Computed values

Within r²SCAN, monoclinic Ag5AuZn4 (C2/m, No. 12) is found to have a states at the Fermi level of 0.25 per eV per atom. orthorhombic ordered InSb0.75P0.25 (Pmm2, No. 25) was studied in r2SCAN+rVV10, where its states at the Fermi level equals 0.001 per eV per atom. Within r²SCAN, tetragonal BaAuZnSn2 (I-4m2, No. 119) is found to have a states at the Fermi level of 0.33 per eV per atom. Ba3Ni4In4 (I-43m) was studied in r²SCAN, where its states at the Fermi level equals 0.65 per eV per atom. Within r²SCAN, Zr3Rh2AuZn3 (P-62m) is found to have a states at the Fermi level of 0.64 per eV per atom. hexagonal Hf5Ir3 (P6_3/mcm, No. 193) was studied in r²SCAN, where its states at the Fermi level equals 0.87 per eV per atom. cubic Fe2MnSb (Fm-3m, No. 225) was studied in r²SCAN, where its states at the Fermi level equals 0.67 per eV per atom.